DFT results

hexagonal MgNi6As4 (P-6m2, #187) by DFT (r2SCAN) -> rigidity modulus 37.7 GPa, Young's modulus (Y) 104 GPa, Poisson's ratio σ 0.39, mass density 7.66 g/cc, bulk modulus under hydrostatic loading 152 GPa, universal anisotropy index A^U 0.28
tetragonal LaMg2In2 (I4/mmm, #139) by DFT (r2SCAN) -> rigidity modulus 34.8 GPa, Young's modulus (Y) 85.1 GPa, Poisson's ratio σ 0.22, mass density 5.20 g/cc, bulk modulus under hydrostatic loading 51.4 GPa, universal anisotropy index A^U 0.17
tetragonal KLiSe (P4/nmm, #129) by DFT (r2SCAN) -> rigidity modulus 16.5 GPa, Young's modulus (Y) 40.9 GPa, Poisson's ratio σ 0.24, mass density 2.84 g/cc, bulk modulus under hydrostatic loading 26.5 GPa, universal anisotropy index A^U 0.37
tetragonal ordered NiGa0.25Al0.75 (P4/mmm, #123) by DFT (r2SCAN) -> rigidity modulus 75.5 GPa, Young's modulus (Y) 198 GPa, Poisson's ratio σ 0.31, mass density 6.79 g/cc, bulk modulus under hydrostatic loading 178 GPa, universal anisotropy index A^U 2.3